Simulation summary

crystal; space group; theory; result
V4PtGa intermetallic; Cmc21; r2SCAN meta-GGA; "Ga 4p PDOS per atom integrated over occupied states 2.6; occupied Ga 4p band centre relative to EF -3.44 eV"
KNaGdNbO5; P4/nmm; r2SCAN meta-GGA; "Nb 4d PDOS per atom integrated over occupied states 2.6; occupied Nb 4d band centre relative to the VBM -3.81 eV; O 2p PDOS per atom integrated over occupied states 4.9; occupied O 2p band centre relative to the VBM -2.37 eV"
L12 Pt3Zn; -; r2SCAN meta-GGA; "Pt 5d PDOS per atom integrated over occupied states 9.0; occupied Pt 5d band centre relative to EF -3.34 eV; Zn 3d PDOS per atom integrated over occupied states 10; occupied Zn 3d band centre relative to EF -7.13 eV"
calcium palladium antimonide CaPd3Sb; Imma; r2SCAN meta-GGA; "Pd 4d PDOS per atom integrated over occupied states 9.5; occupied Pd 4d band centre relative to EF -2.89 eV; Sb 5s PDOS per atom integrated over occupied states 1.6; occupied Sb 5s band centre relative to EF -10.17 eV; Sb 5p PDOS per atom integrated over occupied states 3.6; occupied Sb 5p band centre relative to EF -3.68 eV"
Sc2InAl2 intermetallic; P4/mbm; r2SCAN meta-GGA; "Sc 3d PDOS per atom integrated over occupied states 2.0; occupied Sc 3d band centre relative to EF -1.55 eV; In 5s PDOS per atom integrated over occupied states 1.1; occupied In 5s band centre relative to EF -5.98 eV; In 5p PDOS per atom integrated over occupied states 2.2; occupied In 5p band centre relative to EF -2.94 eV"
Ni1 O8 P2 Ti1; R3; r²SCAN+U; "Ni 3d PDOS per atom integrated over occupied states 8.2; occupied Ni 3d band centre relative to the VBM -2.78 eV; Ti 3d PDOS per atom integrated over occupied states 1.9; occupied Ti 3d band centre relative to the VBM -4.49 eV; P 3p PDOS per atom integrated over occupied states 1.0; occupied P 3p band centre relative to the VBM -5.65 eV"
Cu1 K1 Na4 O2 Te1; P4/mmm; r2SCAN meta-GGA; "K 3p PDOS per atom integrated over occupied states 6.0; occupied K 3p band centre relative to the VBM -13.18 eV; Cu 3d PDOS per atom integrated over occupied states 9.5; occupied Cu 3d band centre relative to the VBM -1.67 eV; O 2p PDOS per atom integrated over occupied states 5.3; occupied O 2p band centre relative to the VBM -2.43 eV"
tantalum niobium selenide TaNb2Se4; C2/m; r2SCAN meta-GGA; "Ta 5d PDOS per atom integrated over occupied states 4.0; occupied Ta 5d band centre relative to EF -3.00 eV; Nb 4d PDOS per atom integrated over occupied states 4.2; occupied Nb 4d band centre relative to EF -2.68 eV; Se 4p PDOS per atom integrated over occupied states 4.4; occupied Se 4p band centre relative to EF -4.30 eV"
Rb2Au3Sn2 intermetallic; P21/c; r2SCAN meta-GGA; "Sn 5p PDOS per atom integrated over occupied states 3.1; occupied Sn 5p band centre relative to EF -2.63 eV"
Sb2 Si1 Ti1 Zr4; I4/mcm; r2SCAN meta-GGA; "Sb 5s PDOS per atom integrated over occupied states 1.5; occupied Sb 5s band centre relative to EF -10.42 eV; Sb 5p PDOS per atom integrated over occupied states 3.7; occupied Sb 5p band centre relative to EF -3.78 eV"
aluminum chromium chloride Al2CrCl8; Pca21; r²SCAN+U+rVV10; "Al 3p PDOS per atom integrated over occupied states 1.5; Cr 3d PDOS per atom integrated over occupied states 4.6; occupied Cr 3d band centre relative to the VBM -1.85 eV; Cl 3p PDOS per atom integrated over occupied states 5.4; occupied Cl 3p band centre relative to the VBM -3.47 eV"
Ir1 Sb1 Se1; Pca21; r2SCAN meta-GGA; "Se 4p PDOS per atom integrated over occupied states 4.4; occupied Se 4p band centre relative to the VBM -3.68 eV"
scandium cobalt germanide ScCo2Ge4; Pnma; r2SCAN meta-GGA; "Ge 4p PDOS per atom integrated over occupied states 2.8; occupied Ge 4p band centre relative to EF -4.18 eV"
YInTeS; R3m; r²SCAN+rVV10; "Te 5p PDOS per atom integrated over occupied states 4.5; occupied Te 5p band centre relative to the VBM -2.97 eV; S 3p PDOS per atom integrated over occupied states 4.7; occupied S 3p band centre relative to the VBM -3.45 eV"
La8Al2Sn; Immm; r2SCAN meta-GGA; "La 5d PDOS per atom integrated over occupied states 2.3; occupied La 5d band centre relative to EF -1.26 eV; La 4f PDOS per atom integrated over occupied states 0.1; occupied La 4f band centre relative to EF -0.87 eV; Al 3p PDOS per atom integrated over occupied states 2.0; occupied Al 3p band centre relative to EF -1.39 eV"
palladium sulfide PdS2; C2/m; r²SCAN+rVV10; "Pd 4d PDOS per atom integrated over occupied states 8.9; occupied Pd 4d band centre relative to the VBM -3.26 eV; S 3p PDOS per atom integrated over occupied states 4.3; occupied S 3p band centre relative to the VBM -4.63 eV"